Simulation summary

We ran r²SCAN on Y2In2Se [R-3m] and found that its volumetric mass density is 5.77 g/cm^3, its formation energy ΔEcp relative to the most competing phases is 245 meV per atom, its cohesion energy is 4.05 eV atom⁻¹ and its D(EF) is 0.58 per eV per atom.
When EuPaS4 [I41/amd, no. 141] is calculated with r²SCAN, the volumetric mass density is 6.06 g/cm^3, the formation energy ΔEcp relative to the most competing phases is 66 meV per atom and the cohesion energy is 5.28 eV atom⁻¹.